Computed values

Bi10Te3 (space group R-3m) / r2SCAN+rVV10 / shortest Bi–Bi distance 3.06 Å / shortest Bi–Te bond length 3.08 Å
CuAg3Zn12 (space group P4/mmm) / r²SCAN / shortest Cu–Zn bond length 2.62 Å / shortest Zn–Zn distance 2.62 Å / shortest Ag–Zn bond length 2.73 Å
LiGdCu2P2 (space group P-3m1) / r²SCAN / lightness in the CIE L*a*b* color space 72 / CIELAB a* (+ red, − green) 0.00 / CIELAB b* (+ yellow, − blue) 3 / CIELAB chroma 3
α-Na2S2 / r2SCAN + spin-orbit coupling / SOC-corrected r2SCAN band gap 1.16 eV
Gd2CoGe2 (space group C2/m) / r²SCAN / ⟨q_Bader⟩(Gd) 1.36 e / ⟨q_Bader⟩(Co) -0.35 e / ⟨q_Bader⟩(Ge) -1.19 e
CaZnGe (space group P-6m2) / r2SCAN + spin-orbit coupling (remark: The undoped crystal's own electrons and holes change the coefficient by 10 μV/K or more up to 10²¹ per cm³ at 300 K, up to 10²¹ at 600 K and up to 10²¹ at 900 K, and the second set's often at heavier doping and lower temperature too. Those values, of which some even have their sign reversed, hang on the overlap, and on giving electrons and holes the same relaxation time. r2SCAN can close a real gap. HSE06 gives these bands no gap) / relaxation-time-normalized electrical conductivity of the undoped crystal parallel to the a axis at 300 K 130 ×10¹⁸ per Ω m s / relaxation-time-normalized electrical conductivity of the undoped crystal parallel to the a axis at 600 K 130 ×10¹⁸ per Ω m s / relaxation-time-normalized electrical conductivity of the undoped crystal parallel to the a axis at 900 K 140 ×10¹⁸ per Ω m s / intrinsic c-axis conductivity per unit relaxation time (σ_c/τ) at T = 300 K 34 ×10¹⁸ per Ω m s / intrinsic c-axis conductivity per unit relaxation time (σ_c/τ) at T = 600 K 31 ×10¹⁸ per Ω m s / intrinsic c-axis conductivity per unit relaxation time (σ_c/τ) at T = 900 K 28 ×10¹⁸ per Ω m s
AgSbTeSe (space group P4/mmm) / r2SCAN+rVV10 (remark: metallic, and in good metals electrons carry most of the heat) / bulk/shear modulus ratio 2.85 / speed of sound (longitudinal) 3.71 km s⁻¹ / transverse sound velocity 1.82 km s⁻¹ / average sound speed v_avg 2.04 km s⁻¹ / characteristic Debye temperature Θ 206 K / κ_min 0.47 W/m·K
LiCrW2O8 (space group C2/c) / r2SCAN+U / rigidity modulus 70.7 GPa / modulus of elasticity 180 GPa / Poisson ratio (ν) 0.27 / mass per unit volume 7.18 g/cc / B 129 GPa / universal elastic anisotropy index 0.45
La3OsO7 (space group Cmcm) / r²SCAN / modulus of the Os atomic spin moment with SO coupling 1.27 μB
Ba20Ru11IrO48 (space group Pm) / r²SCAN / hole mass along the b-axis 3.9 m_0
TiSnSe4 (space group C2/m) / r2SCAN+rVV10 / real part of the relative permittivity at 633 nm 4.4 / imaginary part of the relative permittivity at 633 nm 9.5
Pb2(SO4)F2 (space group C2/c) / r²SCAN / phonon cut-off frequency ν_max 1179 cm^-1 / zone-center wavenumber ν_LO of the highest longitudinal mode 1179 cm^-1 / average phonon frequency 347 cm^-1 / Debye temperature from the first moment of the phonon density of states 666 K / largest gap in the phonon spectrum 339 cm^-1 / zero-point vibrational energy (ZPVE) 64.6 meV/atom